r²SCAN+rVV10 predicts that IrSbS4 (space group #12) has a monolayer E_vac − E_VBM of 6.23 eV, a single-layer electron affinity of 4.66 eV, an out-of-plane distance between a layer's outermost nuclei of 2.79 Å, a single-layer strain on separation from the parent crystal of -0.3 %, a layer-to-layer distance in the crystal of 5.60 Å and a minimum interlayer atom–atom distance of 3.47 Å.